First-principles data

KSn(SO4)F in P-1, p-type carriers by HSE06 + SOC => 300 K Seebeck coefficient when doped to 1e+18 carriers per cubic centimeter 540 μV K⁻¹, 300 K Seebeck coefficient when doped to 1e+19 carriers per cubic centimeter 343 μV K⁻¹, 300 K Seebeck coefficient when doped to 1e+20 carriers per cubic centimeter 160 μV K⁻¹, 300 K Seebeck coefficient when doped to 1e+21 carriers per cubic centimeter 48 μV K⁻¹
YNiRhB2C in I-4m2 by DFT-r2SCAN => K0 209 GPa